Computed values

formula  symmetry  system  theory  remark  result
Y3Au4Zn2  Amm2, #38  -  DFT (r2SCAN)  -  shear modulus 30 GPa; Young's modulus 82 GPa
Na2AcYS4  P2/m, #10  -  DFT-PBEsol  -  formation energy -1.84 eV per atom
BaSrYWO6  P-1, #2  -  r2SCAN+U  -  electrons per atom (filled shells, Ba 5p) 5.9; band centre from the valence band top (filled shells, Ba 5p) -12.68 eV; electrons per atom (filled shells, Y 4d) 1.3; band centre from the valence band top (filled shells, Y 4d) -4.51 eV; electrons per atom (filled shells, W 5d) 3.2; band centre from the valence band top (filled shells, W 5d) -5.22 eV
P-3m1 SiTe2(01-11) on Fm-3m NaBr(100)  -  -  r2SCAN+rVV10 with HSE06 band edges  this method failed a lab check: a barrier's change between two metals on one substrate  electron barrier 2.99 eV; hole barrier 2.35 eV
RhPdCuSb  F-43m, #216  -  DFT (r2SCAN)  elastically unstable  elastic constant (C11) 168 GPa; elastic constant (C12) 175 GPa; elastic constant (C44) 75.7 GPa
Hf2SiC  P63/mmc, #194  constrained to the Hf2SiN lattice  DFT-PBEsol  -  calculated band gap 0.00 eV
La5Cu2Bi  I4/mcm  -  DFT (r2SCAN)  -  magnetisation 0.022 T; spin polarisation at Fermi level 11 %
Al3B3P4As2  P3m1  neutral As-on-B antisite (next to 3 As and 1 P), 48-atom cell, from the pure elements  DFT (r2SCAN)  doubtful  formation energy 2.09 eV